Computed values

r²SCAN with HSE06 band edges run on ordered Mg0.5Zn0.5S (P-4m2, #115), N_S, at the chemical potential limit most favorable to the defect finished: formation energy with Fermi level in mid gap = 1.81 eV
r²SCAN+rVV10 with HSE06 band edges run on C14H13N5O5 (P-1), O vacancy, site 2i at 0.38 0.73 0.93, in equilibrium with the phases into which the crystal would decompose (remark: Its formation energy is below zero at every Fermi level, so either the crystal takes up this defect in bulk, or a competing phase that would limit it isn't listed) finished: formation energy with Fermi level in mid gap = -0.80 eV
r²SCAN+rVV10 with HSE06 band edges run on SrLaSbTe (R3m, #160), La_Sr, at the chemical potential limit most favorable to the defect finished: formation energy with Fermi level in mid gap = -0.46 eV
r²SCAN+rVV10 with HSE06 band edges run on Mg2CdSeS2 (Cmc21, #36), F_Se, at the chemical potential limit most favorable to the defect (remark: further charges may be stable) finished: formation energy with Fermi level in mid gap = 1.02 eV
r²SCAN+rVV10 with HSE06 band edges run on AgZnGaTe3 (Cm, #8), Zn_Ag, at the chemical potential limit most favorable to the defect finished: formation energy with Fermi level in mid gap = 0.46 eV
r²SCAN+rVV10 with HSE06 band edges run on CdMoTeO6 (P-421m), Sb on Te's site, in the growth that favours it most finished: formation energy with Fermi level in mid gap = 1.24 eV
r²SCAN with HSE06 band edges run on PdSeO4 (C2/c), O vacancy, site 8f at 0.18 0.08 0.78, in equilibrium with the phases into which the crystal would decompose (remark: further charges may be stable) finished: formation energy with Fermi level in mid gap = 0.84 eV
r²SCAN+rVV10 with HSE06 band edges run on chalcopyrite cadmium tin phosphide, Cd_Sn, at the chemical potential limit most favorable to the defect finished: formation energy with Fermi level in mid gap = 1.31 eV
r²SCAN with HSE06 band edges run on NaCuZrS3 (Cmcm, #63), Al_Zr, at the chemical potential limit most favorable to the defect finished: formation energy with Fermi level in mid gap = 1.00 eV
r²SCAN+rVV10 with HSE06 band edges run on Ba2ZnSb2 (Ibam), Ba vacancy, in the growth that favours it most finished: formation energy with Fermi level in mid gap = 1.24 eV
r²SCAN with HSE06 band edges run on Sr2Al6O11 (Pnnm), O vacancy, site 8h at 0.15 0.95 0.16, in the growth that favours it most (remark: further charges may be stable) finished: formation energy with Fermi level in mid gap = 0.39 eV
r²SCAN with HSE06 band edges run on BaPd2S4 (P21/m, #11), Se_S, crystallographic site 2e at (0.8, 0.25, 0.51), synthesis conditions most favoring the defect finished: formation energy with Fermi level in mid gap = -0.05 eV